formula & space group & system & method & remark & result \\
\hline
RbAuBr4 & P21/c & vacancy on the Au sublattice & r2SCAN+rVV10 with HSE06 band edges & - & no-phonon line energy for hole trapping by the defect in charge state 0 1.41 eV; classical hole capture barrier from the configuration coordinate diagram (initial charge 0) 0.00 eV \\
CsPrS2 & R-3m & N on S's site & r2SCAN+rVV10 with HSE06 band edges & further charges may be stable & zero-phonon line for electron capture in charge state 0 2.02 eV \\
RhF3 & R-3c & Rh self-interstitial & r2SCAN with HSE06 band edges & - & no-phonon line energy for hole trapping by the defect in charge state 0 1.76 eV; structural relaxation energy after a defect of charge 0 captures a hole 0.34 eV; avg. phonon energy (h⁺ capture at q = 0) 37 meV; emission peak energy for radiative hole capture in charge state 0 1.42 eV \\
AgAlTe2 & I-42d & Te on Al's site & r2SCAN+rVV10 with HSE06 band edges & - & zero-phonon line for electron capture in charge state 0 1.14 eV; lattice relaxation energy for electron capture by the 0 charge state 0.29 eV; PL band maximum ħω_max for radiative capture of a CBM electron in charge state 0 0.85 eV; FWHM at 300 K of the luminescence from electron capture by a centre of charge 0 0.29 eV \\